| Crystal | Space group | Functional | Result |
|---|---|---|---|
| LaCuTe2 | Pmma | r2SCAN | unit cell volume 266.8 Å³; number of atoms in the cell 8 |
| Pt2AgIn | P4/mmm | LDA | unit-cell volume (Z = 1) 64.07 Å³ |
| WMo3N4 | P-3m1 | r2SCAN | volume of the conventional unit cell 160.5 Å³; number of atoms in the cell 16 |
| Au2MgGeS4 | Pmn21 | PET-OMat-S (machine-learned potential) | unit cell volume 386.3 Å³; number of formula units Z 2 |
| Ga3AlN4 | P-4m2 | LDA | volume of the unit cell 87.63 Å³; number of formula units Z 1; volume per atom 10.95 Å³ |
| β-HfMo2O8 | - | HSE06 | volume of the unit cell 572.2 Å³; number of formula units Z 4 |
| Ag4PdCoSn2 | Pm | PBEsol | unit cell volume 133.0 Å³; number of atoms in the cell 8 |
| romarchite (SnO) | - | RPBE | cell volume (4 atoms) 88.24 Å³; volume per atom 22.06 Å³ |
| Ti3NbAl4 | Pm | PBEsol | conventional cell volume 127.8 Å³; number of formula units Z 1 |
| Ba2CaB2S6 | C2/m | HSE06 | unit-cell volume 533.6 Å³; number of atoms in the cell 22 |
| InGa3P4 | P-4m2 | LAK | volume of the unit cell 178.6 Å³; number of formula units Z 1 |
| hexagonal CdSe | - | PBEsol | unit-cell volume 112.1 Å³; number of formula units Z 2 |